Calculated properties

r2SCAN run on Sc4AuCu2Zn (space group #166) finished: unit-cell volume (hexagonal axes) = 431.8 Å³, number of formula units Z = 3, volume per atom = 17.99 Å³
PBEsol run on RbK4AuBi2 (space group R-3m) finished: unit-cell volume (hexagonal axes, 24 atoms) = 919.4 Å³
PBEsol run on Co2PdNi (space group I-4m2) finished: unit-cell volume (8 atoms) = 92.67 Å³
PBE+U run on NbFeSb (space group #216) finished: unit-cell volume = 210.4 Å³, number of atoms in the cell = 12
r2SCAN run on Sr2BeAs2 (space group #36) finished: unit-cell volume = 533.5 Å³, number of formula units Z = 4, volume per atom = 26.68 Å³
r2SCAN+D3(BJ) run on TiPtS3Se (space group #8) finished: unit-cell volume = 235.9 Å³, number of atoms in the cell = 12
SevenNet-l3i5 (machine-learned potential) run on Ti2W2Co2CuPt (space group Fmmm) (remark: doubtful: it relaxed to a cell whose proportions differ from the given one's by over 8%) finished: unit-cell volume (32 atoms) = 443.5 Å³, volume per atom = 13.86 Å³
PW91 run on CdHgSn2S4 (space group P3m1) (remark: doubtful: it relaxed to a cell whose proportions differ from the given one's by over 8%) finished: unit-cell volume = 229.4 Å³, number of formula units Z = 1, volume per atom = 28.67 Å³
HSE06 run on SrCa2TeSe2 (space group #8) finished: unit-cell volume (24 atoms) = 715.8 Å³, volume per atom = 29.83 Å³
LDA run on Cs3KH4 (space group #221) finished: unit-cell volume = 215.7 Å³, number of formula units Z = 1
r2SCAN+rVV10 run on NaGeCl3 (space group #148) finished: unit-cell volume (hexagonal axes) = 776.7 Å³, number of formula units Z = 6, volume per atom = 25.89 Å³
MACE-MPA-0 (machine-learned potential) run on HfMo5Ge2 (space group #115) finished: unit-cell volume = 127.1 Å³, number of atoms in the cell = 8, volume per atom = 15.89 Å³
r2SCAN run on fluorite CdF2 (space group Fm-3m) finished: unit-cell volume (12 atoms) = 156.5 Å³
PBEsol run on CaYAg2Ga4 (space group Amm2) finished: unit-cell volume = 304.8 Å³, number of atoms in the cell = 16, volume per atom = 19.05 Å³
LDA run on Pb2CdCl6 (space group #156) finished: unit-cell volume = 236.0 Å³, number of formula units Z = 1, volume per atom = 26.22 Å³
r2SCAN run on ZrSiO4 (space group P4/nbm) finished: unit-cell volume (12 atoms) = 117.2 Å³